[SevenNet-l3i5 (machine-learned potential)] AgRbAsCl6 (No. 5): cell volume = 576.5 Å³, number of atoms in the cell = 18
[PBE+D3(BJ)] Pt5SSe5Te4 (No. 156): volume of the conventional unit cell (15 atoms) = 315.7 Å³, volume per atom = 21.05 Å³
[r2SCAN+rVV10] PtNiS2 (No. 47): unit cell volume (Z = 1) = 67.64 Å³
[PBEsol] SnAuHf4N2 (No. 187): cell volume V = 127.2 Å³, number of formula units Z = 1, volume per atom = 15.91 Å³
[r2SCAN+rVV10] Pu3CeBr8 (No. 12): unit-cell volume (Z = 2) = 789.1 Å³, volume per atom = 32.88 Å³
[PET-OMat-S (machine-learned potential)] AlCaAgAs2 (No. 47): volume of the unit cell (5 atoms) = 138.7 Å³, volume per atom = 27.75 Å³
[r2SCAN+rVV10] MgY2CBr4 (No. 166): conventional cell volume (hexagonal axes) = 590.9 Å³, number of atoms in the cell = 24
[r2SCAN] PtPd2La2 (No. 71): cell volume = 229.8 Å³, number of atoms in the cell = 10
[r2SCAN] ZnHgO2 (No. 141): cell volume = 196.6 Å³, number of formula units Z = 4
[PET-OMat-S (machine-learned potential)] Ba2VSbO6 (Fm-3m): cell volume V (40 atoms) = 555.1 Å³
[HSE06] GaTaHfC (No. 164): unit-cell volume (Z = 2) = 121.2 Å³, volume per atom = 15.15 Å³
[r2SCAN+rVV10] K8Bi2Po (Immm): volume of the unit cell (22 atoms) = 908.8 Å³
[PBEsol] ScSbO4 (No. 88): cell volume V = 265.0 Å³, number of formula units Z = 4
[PBE] GeHfO4 (Cmmm): volume of the unit cell (12 atoms) = 135.2 Å³
[PBEsol] Rh (Fm-3m): unit-cell volume (4 atoms) = 53.99 Å³
[PBEsol] Heusler ZrRh2Sn (Fm-3m): unit cell volume (16 atoms) = 269.2 Å³
[r2SCAN] Nb6Zr20CaN27 (No. 225): cell volume V = 2547 Å³, number of formula units Z = 4
[r2SCAN] SnHgMg (No. 99): conventional cell volume = 138.0 Å³, number of atoms in the cell = 6
[LDA] PdNiLi4As4 (No. 12): cell volume (Z = 2) = 331.2 Å³
[r2SCAN+rVV10] Cu2ReCl6 (P21/c): volume of the conventional unit cell = 399.4 Å³, number of formula units Z = 2, volume per atom = 22.19 Å³
[r2SCAN] BiCdSrNa (No. 216): unit cell volume (16 atoms) = 497.4 Å³
[PET-OMat-S (machine-learned potential)] Ni2VTi2Zr3 (No. 5): cell volume V (16 atoms) = 270.5 Å³
[AM05] TlLiZnS2 (I-4m2): volume of the unit cell (10 atoms) = 201.6 Å³, volume per atom = 20.16 Å³
[r2SCAN] Sn4AlInP2 (No. 187): unit cell volume = 192.4 Å³, number of formula units Z = 1, volume per atom = 24.05 Å³
[LDA] InGaAs2 (P3m1): cell volume = 297.6 Å³, number of formula units Z = 3
[PBEsol] SnCd2SiP4 (No. 121): cell volume V = 365.8 Å³, number of formula units Z = 2
[r2SCAN] CeCoGa (Pnma): volume of the unit cell (Z = 4) = 214.8 Å³
[r2SCAN] GaLiH4 (No. 62): unit cell volume = 333.4 Å³, number of atoms in the cell = 24, volume per atom = 13.89 Å³
[rVV10] W2SeS2Te (No. 8): cell volume V = 512.2 Å³, number of formula units Z = 4
[HSE06] ZnIrCa (No. 74): unit cell volume (12 atoms) = 217.2 Å³
[LDA] Pb2ZrTiO6 (Pmm2): volume of the conventional unit cell (10 atoms) = 131.7 Å³, volume per atom = 13.17 Å³
[r2SCAN] NiScSi2 (No. 63): cell volume (16 atoms) = 224.5 Å³